Ta2N3Cl (space group Fmmm, orthorhombic)
functional: r2SCAN
unit cell volume (48 atoms): 766.6 Å³

ZrGe (space group Fm-3m)
functional: r2SCAN
cell volume V (Z = 4): 163.8 Å³